Compound	Symmetry	Case	lab value	Theory	Result
GaAs doped to 10^18.1 cm⁻³ with zinc, grown at 750 °C in 10^−2 bar of hydrogen with the anion chemical potential a fraction 0.2 of the way from the anion-poor to the anion-rich limit, and subsequently annealed at 500 °C	-	-	-	HSE (33% exact exchange) defect and phase energies in mass action	dopant chemical potential relative to saturation -0.548 eV
tetragonal AuMn₂KP₂	#107	-	-	r²SCAN+rVV10	average volume per atom 21.6 Å3/atom
(110)-oriented orthorhombic NiIrSi₂ surface	#25	4.5 Å film	-	DFT (PBEsol)	work function Φ 5.10 eV
tetragonal AgNa₄Br₅	#139	-	-	r²SCAN+rVV10	calculated density 3.98 g/cm^3; energy relative to competing phases 4 meV per atom
monoclinic ZnCdSrO₃	#9	-	-	DFT (PBEsol)	maximum longitudinal piezoelectric stress coefficient 1.91 C/m2; maximum longitudinal piezoelectric coefficient d33 71.5 pC/N; highest longitudinal piezoelectric g constant 240.6 mV m/N; largest shear component of the piezoelectric tensor dij 88.8 pC/N; hydrostatic piezoelectric coefficient dh 15.1 pC/N; maximum thickness-extensional electromechanical coupling k_t² 24.6 %
monoclinic BeIF	#14	-	-	HSE06+D3	calculated direct band gap 6.09 eV; calculated density 3.86 g/cm^3
hexagonal VNbN₂	#187	-	-	optB86b-vdW	density of states within about 0.2 eV of the Fermi energy 0.301 states/eV per atom; average band velocity magnitude at EF 3.153 10⁵ m/s
monoclinic Bi₂Se₃ (bismuth selenide)	#12	-	Bi2Se3 (tetradymite, R-3m): band gap 0.27 eV (298 K)	hybrid DFT (HSE06)	calculated bandgap energy 0.91 eV